DFT results

Crystal; Symmetry; Case; observed; Functional; Remark; Result
MgS; F-43m; -; "MgS (B1, Fm-3m): refractive index 2.271 (at 589 nm); MgS (rock salt, Fm-3m): electronic permittivity 5.1"; DFT-PBEsol; -; "average high-frequency dielectric constant 4.119; orientationally averaged refractive index in the long-wavelength limit 2.029; optical birefringence (extraordinary minus ordinary) 0.000"
tetragonal Cd2GaNaO4; I-42m, no. 121; -; -; PBEsol+U; doubtful; "average high-frequency dielectric constant 4.657; orientationally averaged refractive index in the long-wavelength limit 2.158"
AgAlSiTeSe3; P1; -; -; DFT (r2SCAN); -; "average high-frequency dielectric constant 6.741; orientationally averaged refractive index in the long-wavelength limit 2.596"
monoclinic BaI5La; C2/c, no. 15; -; -; DFT (r2SCAN); -; "average high-frequency dielectric constant 4.673; orientationally averaged refractive index in the long-wavelength limit 2.162"
pirquitasite (Ag2S4SnZn); I-4, no. 82; -; -; r²SCAN+D3(BJ)-ATM; doubtful; "average high-frequency dielectric constant 6.778; orientationally averaged refractive index in the long-wavelength limit 2.603"
trigonal Cl6InRbSn; P312, no. 149; -; -; DFT (r2SCAN); -; "average high-frequency dielectric constant 2.872; orientationally averaged refractive index in the long-wavelength limit 1.695"
La2C2N4ClF; Pm; -; -; DFT-PBEsol; -; "average high-frequency dielectric constant 4.538; orientationally averaged refractive index in the long-wavelength limit 2.130"
BaHgSe2; Amm2; -; -; DFT (LDA); -; "average high-frequency dielectric constant 7.870; orientationally averaged refractive index in the long-wavelength limit 2.805"
monoclinic MgRb2Se4Zn2; C2/m, no. 12; -; -; DFT (r2SCAN); -; "average high-frequency dielectric constant 4.714; orientationally averaged refractive index in the long-wavelength limit 2.171"
BeMg2CdTe4; Cm; -; -; DFT (r2SCAN); -; "average high-frequency dielectric constant 5.999; orientationally averaged refractive index in the long-wavelength limit 2.449"
tetragonal GeNa2PbTe4; I-42m, no. 121; -; -; DFT (r2SCAN); doubtful; "average high-frequency dielectric constant 10.11; orientationally averaged refractive index in the long-wavelength limit 3.179"
orthorhombic CaO3SSr3; Amm2, no. 38; -; -; DFT (r2SCAN); -; "average high-frequency dielectric constant 3.881; orientationally averaged refractive index in the long-wavelength limit 1.970"
tetragonal BeCN2; I-42d, no. 122; -; -; DFT-PBEsol; -; "average high-frequency dielectric constant 3.761; orientationally averaged refractive index in the long-wavelength limit 1.939; optical birefringence (extraordinary minus ordinary) 0.527"
triclinic AgI5Zn2; P1, no. 1; -; -; DFT-PBEsol; doubtful: it relaxed to a cell whose proportions differ from the given one's by over 8%; "average high-frequency dielectric constant 4.760; orientationally averaged refractive index in the long-wavelength limit 2.182"
trigonal CdO2Sr; P3121, no. 152; -; -; r²SCAN+D4; -; "average high-frequency dielectric constant 3.947; orientationally averaged refractive index in the long-wavelength limit 1.987"
BiTeF; P63mc; -2% biaxial strain in the (0001) plane; -; r²SCAN+D3(BJ)-ATM; -; "average high-frequency dielectric constant 8.004; orientationally averaged refractive index in the long-wavelength limit 2.829"
tetragonal AsBiCa2K2; P4mm, no. 99; +1.5% biaxial strain parallel to (001), zero out-of-plane strain; -; DFT-PBEsol; doubtful; "average high-frequency dielectric constant 6.689; orientationally averaged refractive index in the long-wavelength limit 2.586"
orthorhombic Be2Cd3STe4; Imm2, no. 44; at 4 GPa; -; DFT-PBEsol; doubtful; "average high-frequency dielectric constant 8.339; orientationally averaged refractive index in the long-wavelength limit 2.888"
trigonal F6Na2Zr; P-31m, no. 162; -; -; r²SCAN+D3(BJ); -; "average high-frequency dielectric constant 2.043; orientationally averaged refractive index in the long-wavelength limit 1.429; optical birefringence (extraordinary minus ordinary) 0.004"
AgCd2InS4; I-42m; -1.5% biaxial strain in the (001) plane; -; DFT-PBEsol; doubtful; "average high-frequency dielectric constant 7.483; orientationally averaged refractive index in the long-wavelength limit 2.736"
rhombohedral Br6CdGe; R-3, no. 148; using the CdSiBr6 cell parameters; -; DFT-PBEsol; doubtful; "average high-frequency dielectric constant 7.050; orientationally averaged refractive index in the long-wavelength limit 2.655"
cubic ordered Rb0.75K0.25H; Pm-3m, no. 221; -; -; r²SCAN+D3(BJ); -; "average high-frequency dielectric constant 2.647; orientationally averaged refractive index in the long-wavelength limit 1.627; optical birefringence (extraordinary minus ordinary) 0.000"
rhombohedral Al3O7P; R3m, no. 160; -; -; BLYP; -; "average high-frequency dielectric constant 2.839; orientationally averaged refractive index in the long-wavelength limit 1.685; optical birefringence (extraordinary minus ordinary) -0.010"
SbNbO4; P21/c; -; SbNbO4 (stibiocolumbite, Pna21): refractive index 2.3977 (single crystal, at 589 nm, least principal value); r²SCAN+D3(BJ)-ATM; -; "average high-frequency dielectric constant 5.220; orientationally averaged refractive index in the long-wavelength limit 2.285"
rhombohedral As2BaLi4; R-3m, no. 166; -; -; DFT-PBEsol; doubtful; "average high-frequency dielectric constant 9.214; κl,avg (300 K) 2.852 W/(m·K); κph(300 K) perpendicular to the c axis 3.191 W/(m·K); c-axis κ_lat at 300 K 2.172 W/(m·K); mean κ_lat of the monoisotopic crystal at T = 300 K 2.876 W/(m·K); orientationally averaged refractive index in the long-wavelength limit 3.035"
LaAsO3; R3m; -; -; HLE16; -; "average high-frequency dielectric constant 3.642; orientationally averaged refractive index in the long-wavelength limit 1.909; optical birefringence (extraordinary minus ordinary) -0.189"
monoclinic In2SSe2; Cc, no. 9; -; -; DFT (r2SCAN); -; "average high-frequency dielectric constant 6.079; orientationally averaged refractive index in the long-wavelength limit 2.466"
tetragonal AsBr2Ca3F; P4/mmm, no. 123; -; -; PBEsol+D3(BJ); -; "average high-frequency dielectric constant 4.701; orientationally averaged refractive index in the long-wavelength limit 2.168; optical birefringence (extraordinary minus ordinary) 0.144"
orthorhombic ordered YSc0.5In0.5N2; Cmmm, no. 65; at 2 GPa; -; DFT-PBEsol; doubtful; "average high-frequency dielectric constant 10.14; orientationally averaged refractive index in the long-wavelength limit 3.184"
monoclinic LiNaO3Sn; C2, no. 5; -; -; DFT-PBEsol; -; "average high-frequency dielectric constant 3.234; orientationally averaged refractive index in the long-wavelength limit 1.798"
cubic ordered KBaAs0.75P0.25; P-43m, no. 215; -; -; DFT (r2SCAN); -; "average high-frequency dielectric constant 5.527; orientationally averaged refractive index in the long-wavelength limit 2.351; optical birefringence (extraordinary minus ordinary) 0.000"
orthorhombic Br4Cl4CsFr3; Amm2, no. 38; -; -; DFT-PBEsol; -; "average high-frequency dielectric constant 3.353; orientationally averaged refractive index in the long-wavelength limit 1.831"